Simulation summary

Formula; Symmetry; Method; Unit-cell volume (158 atoms) [Å³]
Co2Fe19S8Sb21Sr8Ta19Zr2; Imm2, No. 44; r²SCAN; 3054